rhombohedral Zr₃NbSe₈ (R3̄m) by PBEsol+DMFT -> electronic heat capacity coefficient γ 12.94 mJ/(mol K²)
tetragonal ScCo₅Al₄ (P4/mmm) by DFT (r2SCAN) -> energy above hull 43 meV/atom, cohesive energy 4.65 eV/atom, states at Fermi level 0.27 per eV per atom, unenhanced Sommerfeld coefficient 6.5 mJ/(mol K²), density 6.12 g/cm³